compound, space group, system, functional, remark, result
RbTi₂Br₉, P2/c, Ti-site Nb (Nb(Ti)), r2SCAN+rVV10 with HSE06 band edges, -, zero-phonon line for hole capture in charge state 0 1.55 eV; E_rel (h⁺ capture at q = 0) 0.46 eV; avg. phonon energy (h⁺ capture at q = 0) 29 meV; lower limit of the Huang-Rhys parameter for hole capture at q = 0 15.9; luminescence peak if a centre of charge 0 captures a hole radiatively 1.09 eV
monoclinic As2Se3, P21/c, "P on Se's site, site 4e at 0.13 0.62 0.6", r2SCAN+rVV10 with HSE06 band edges, further charges may be stable, "zero-phonon line energy E_ZPL for capture of an electron by the defect with charge 0 1.21 eV; Franck–Condon shift for electron capture at charge 0 0.57 eV; average vibrational quantum for electron capture by a centre of charge 0 10 meV; lower-bound estimate of the Huang–Rhys parameter S for electron trapping in charge state 0 55.1; classical activation energy for non-radiative electron capture by a centre of charge 0 0.18 eV; free-to-bound emission peak (radiative electron capture, initial q = 0) 0.64 eV"
AuGaS₂, Cc, Ga-site Fe (Fe(Ga)), r2SCAN with HSE06 band edges, -, "zero-phonon line energy E_ZPL for capture of an electron by the defect with charge 0 1.38 eV; Franck–Condon shift for electron capture at charge 0 0.16 eV; average vibrational quantum for electron capture by a centre of charge 0 32 meV; lower-bound estimate of the Huang–Rhys parameter S for electron trapping in charge state 0 5.0; classical activation energy for non-radiative electron capture by a centre of charge 0 2.39 eV; free-to-bound emission peak (radiative electron capture, initial q = 0) 1.22 eV"
ordered SrSe₀.₂₅S₀.₇₅, C2/m, missing Se atom (V(Se)), r2SCAN+rVV10 with HSE06 band edges, further charges may be stable, "zero-phonon line energy E_ZPL for capture of an electron by the defect with charge +2 1.79 eV; Franck–Condon shift for electron capture at charge +2 0.51 eV; average vibrational quantum for electron capture by a centre of charge +2 22 meV; lower-bound estimate of the Huang–Rhys parameter S for electron trapping in charge state +2 23.4; classical activation energy for non-radiative electron capture by a centre of charge +2 0.81 eV; free-to-bound emission peak (radiative electron capture, initial q = +2) 1.28 eV"